Simulation summary

compound; symmetry; theory; remark; result
cubic GaMn₂Zn; Fm3̄m; PET-OMat-S (machine-learned potential); -; "second-order elastic constant C11 117.1 GPa; second-order elastic constant C12 130.0 GPa; second-order elastic constant C44 93.76 GPa"
Fe3In; Pm-3n; PET-OMat-S (machine-learned potential); -; "second-order elastic constant C11 232.0 GPa; second-order elastic constant C12 52.25 GPa; second-order elastic constant C44 -7.46 GPa"
tetragonal Co₂Mo₂NiPt; P4/mmm; PET-OMat-S (machine-learned potential); doubtful: the cell is unstable against strain in DFT; "second-order elastic constant C11 196.0 GPa; second-order elastic constant C12 286.2 GPa; second-order elastic constant C13 159.1 GPa; second-order elastic constant C33 353.5 GPa; second-order elastic constant C44 83.07 GPa"
tetragonal MgPb₂Te₄Zn; I4̄; PET-OMat-S (machine-learned potential); -; "second-order elastic constant C11 39.01 GPa; second-order elastic constant C12 29.11 GPa; second-order elastic constant C13 25.88 GPa; second-order elastic constant C33 31.19 GPa; second-order elastic constant C44 3.96 GPa"